DFT results

rhombohedral Li7N2Cl (space group R-3m) by r2SCANh -> net magnetic moment 0.00 μB/atom
monoclinic strontium monofluorophosphate (SrPO3F) (space group P2_1/c) by r2SCAN meta-GGA -> net magnetic moment 0.00 μB/atom
orthorhombic AlCuRhLa5 (space group Amm2) by DFT (PBE) -> net magnetic moment 0.00 μB/atom
MgBe(SO4)2 (space group C2) by r2SCAN meta-GGA -> net magnetic moment 0.00 μB/atom
orthorhombic caesium triiodide (CsI3) (space group Pnma) by DFT (PBE) -> net magnetic moment 0.00 μB/atom
monoclinic CH3PCl3 (space group Cm) by r2SCAN+D4 -> net magnetic moment 0.00 μB/atom
hexagonal AlInV4C2 (space group P-6m2) by r2SCAN meta-GGA -> net magnetic moment 0.00 μB/atom
chalcostibite copper antimony disulphide by DFT (PBE) -> net magnetic moment 0.00 μB/atom